When GaSc3O (#194) is calculated with PBEsol, the unit cell volume (Z = 2) is 161.5 Å³ and the volume per atom is 16.15 Å³.
We ran MACE-MPA-0 (machine-learned potential) on Fe5Pt4Ni (Pmmm) and found that its unit cell volume is 136.0 Å³ and its number of atoms in the cell is 10.
We ran r2SCAN on MoZrSi (#189) and found that its unit cell volume (9 atoms) is 151.4 Å³.
We ran r2SCAN on SnMg2GeN4 (#7) and found that its unit cell volume is 205.0 Å³ and its number of atoms in the cell is 16.
When KTbS2 (R-3m) is calculated with MACE-MPA-0 (machine-learned potential), the unit cell volume (hexagonal axes) is 317.7 Å³, the number of formula units Z is 3 and the volume per atom is 26.48 Å³.
When WSc (#65) is calculated with r2SCAN, the unit cell volume (Z = 2) is 72.72 Å³.
We ran r2SCAN+D3(BJ) on Ti2PS2 (#12) and found that its unit cell volume is 175.0 Å³ and its number of formula units Z is 2.
We ran PBEsol on L21 AlNi2Hf and found that its unit cell volume is 218.4 Å³, its number of atoms in the cell is 16 and its volume per atom is 13.65 Å³.
When SrMgPdZn (R3m) is calculated with r2SCAN, the unit cell volume (hexagonal axes) is 293.9 Å³ and the number of atoms in the cell is 12.
When BaBeGeO4 (P63) is calculated with r2SCAN, the unit cell volume is 581.3 Å³ and the number of formula units Z is 6.
We ran r2SCAN on Cu3TaTe4 (P-43m) and found that its unit cell volume (Z = 1) is 211.8 Å³.
When AlIn2PAs2 (#156) is calculated with PBE, the unit cell volume (6 atoms) is 158.6 Å³ and the volume per atom is 26.43 Å³.
When CdS (#136) is calculated with BEEF-vdW, the unit cell volume (Z = 4) is 224.0 Å³ and the volume per atom is 28.01 Å³.
When Na2MgSiS4 (I-42m) is calculated with r2SCAN, the unit cell volume (16 atoms) is 323.2 Å³ and the volume per atom is 20.20 Å³.
When SnSSe (#164) is calculated with LDA, the unit cell volume (Z = 2) is 137.8 Å³ and the volume per atom is 22.97 Å³.
We ran PBEsol on Al3Ir4W (#123) and found that its unit cell volume (Z = 1) is 109.5 Å³ and its volume per atom is 13.69 Å³.
We ran PET-OMat-S (machine-learned potential) on Mo5NbW4 (#123) and found that its unit cell volume is 161.6 Å³, its number of formula units Z is 1 and its volume per atom is 16.16 Å³.
When TlI-type AgCl (Cmcm) is calculated with PBE, the unit cell volume is 170.1 Å³ and the number of formula units Z is 4.
We ran r2SCAN+D3(BJ)-ATM on InAlCdSeTe3 (#1) and found that its unit cell volume (Z = 1) is 224.6 Å³ and its volume per atom is 32.09 Å³.
We ran r2SCAN+rVV10 on Li6Si2O7 (#113) and found that its unit cell volume is 282.9 Å³ and its number of atoms in the cell is 30.
When Zn2Cd2MgPbSe6 (#8) is calculated with PBEsol, the unit cell volume (24 atoms) is 623.6 Å³ and the volume per atom is 25.98 Å³.
We ran SevenNet-0 (machine-learned potential) on Nb2CaBaO6 (#123) and found that its unit cell volume (10 atoms) is 138.0 Å³.
We ran r2SCAN on Mn3YGe2 (#12) and found that its unit cell volume (Z = 4) is 418.6 Å³ and its volume per atom is 17.44 Å³.
We ran PET-OMat-S (machine-learned potential) on Bi3Sr4Rb3KAs (#107) and found that its unit cell volume is 1119 Å³, its number of atoms in the cell is 24 and its volume per atom is 46.63 Å³.